Ag2PaF8 (space group Fmm2) by r2SCAN meta-GGA -> NN Pa–F separation 2.12 Å, NN Ag–F separation 2.15 Å